Calculated properties

[r2SCAN+D3(BJ)] Al3In3SbP2As3 [P31m]: unit cell volume (12 atoms) = 303.3 Å³, volume per atom = 25.28 Å³
[DFT-PBEsol] HfScN2 [P4/mmm]: cell volume = 44.85 Å³, number of atoms in the cell = 4
[hybrid DFT (HSE06)] In3Cu3SiSe8 [P-4]: unit cell volume (15 atoms) = 375.9 Å³
[DFT-PBEsol] In4NP2As [P-4m2]: unit cell volume = 184.6 Å³, number of atoms in the cell = 8, volume per atom = 23.08 Å³
[PBEsol+D3] cubic GaP: unit-cell volume (8 atoms) = 161.6 Å³, volume per atom = 20.20 Å³
[PET-OMat-S (machine-learned potential)] SnGaZn [Fmmm] (remark: doubtful: it relaxed to a cell whose proportions differ from the given one's by over 8%): unit-cell volume (Z = 8) = 510.0 Å³
[r2SCAN+rVV10] HgAsO3 [P-31m]: volume of the conventional unit cell (10 atoms) = 155.5 Å³
[DFT-PBEsol] AlInTe2 [Cm]: volume of the unit cell (16 atoms) = 475.6 Å³
[PBE+D3(BJ)] Ti2CS2 [I4/mmm]: unit-cell volume (10 atoms) = 165.8 Å³
[DFT (LDA)] Al3Cd3SbAs2Se3 [Cm]: unit cell volume (24 atoms) = 615.1 Å³
[r2SCAN+rVV10] PtLiKCl6 [P312]: unit-cell volume = 233.5 Å³, number of formula units Z = 1
[DFT-PBEsol] Hg4ZnMgSe6 [Cm]: volume of the conventional unit cell (Z = 2) = 654.9 Å³, volume per atom = 27.29 Å³
[DFT (r2SCAN)] PbMn3 [P63/mmc] (remark: doubtful): cell volume V = 145.8 Å³, number of formula units Z = 2
[DFT-PBE] W2TiB6 [P63/mmc]: conventional cell volume = 156.6 Å³, number of formula units Z = 2
[PET-OMat-S (machine-learned potential)] CaLa2Te3 [P-3m1]: unit cell volume (Z = 1) = 202.1 Å³
[DFT (r2SCAN)] V2SiO4 [P-3m1]: cell volume = 151.8 Å³, number of atoms in the cell = 14, volume per atom = 10.84 Å³
[PET-OMat-S (machine-learned potential)] WTa [P-1]: volume of the unit cell (16 atoms) = 273.6 Å³
[r2SCAN+rVV10] C9H12LiNO3 [P-1]: volume of the conventional unit cell = 445.1 Å³, number of atoms in the cell = 52
[DFT (r2SCAN)] HfAg2CaO4 [C2/m]: unit-cell volume = 245.8 Å³, number of formula units Z = 2, volume per atom = 15.36 Å³
[DFT (r2SCAN)] PbBa4SeI2 [P2/m]: unit-cell volume = 355.7 Å³, number of atoms in the cell = 8, volume per atom = 44.46 Å³
[r2SCAN+rVV10] ZnCN2 [I-4m2]: unit cell volume (8 atoms) = 102.4 Å³, volume per atom = 12.80 Å³
[rev-vdW-DF2] MgSrBa [F-43m]: unit cell volume (12 atoms) = 612.2 Å³
[r2SCAN+D3(BJ)] BiSb3P4Se4 [P1]: conventional cell volume = 339.7 Å³, number of atoms in the cell = 12, volume per atom = 28.30 Å³
[DFT (r2SCAN)] cubic spinel Mn2MgO4 [Fd-3m]: cell volume = 603.4 Å³, number of atoms in the cell = 56, volume per atom = 10.77 Å³